Cs2Sm2USe6 in C2/m was studied in r²SCAN+rVV10, where its total magnetic moment μ_tot excluding 4f electrons equals 0.00 μB per formula unit.
Within DFT (r2SCAN), the samarium chromium carbide Sm2Cr2C3 in C2/m is found to have a total magnetic moment μ_tot excluding 4f electrons of 0.00 μB per formula unit.